Calculated properties

Calculations on ZrCI (space group C2/m) with r2SCAN+rVV10 yield a net magnetisation per formula unit of 0.00 μB.
With r²SCAN, we obtain for Zr6Tc5Au (space group Immm) a net magnetisation per formula unit of 0.00 μB.
With r²SCAN, we obtain for W2MnO6 (space group P1) (remark: another spin order may be lower) a net moment of 6.34 μB/formula unit.
With r²SCAN, we obtain for PdCrO4 (space group No. 65) a magnetic moment of 0.00 μB/formula unit.
Calculations on Y6InAl (space group P4/mmm) with r²SCAN yield a total spin moment per formula unit of 3.23 μB.
With r2SCAN+rVV10, we obtain for Ga3S4 (space group No. 2) a net magnetisation of 0.00 μB per formula unit.
Calculations on CaC2-type KO2 with LDA yield a magnetic moment per formula unit of 1.00 μB.
Calculations on LaTaSi2N4S (space group P-6c2) with r²SCAN yield a net magnetic moment of 0.00 μB per formula unit.
Calculations on Al5As3S3 (space group P3m1) with r2SCAN+rVV10 yield a total magnetic moment of 0.00 μB per formula unit.
Calculations on ErOI (space group P4/nmm) with r2SCAN+rVV10 (remark: 4f moments left out) yield a magnetic moment of 0.00 μB per formula unit.
Calculations on Na3Np2HfS6 (space group No. 12) with r²SCAN yield a total spin moment of 0.00 μB per formula unit.
Calculations on Cu2PdO4 (space group No. 2) with r²SCAN yield a total magnetic moment of 0.00 μB/formula unit.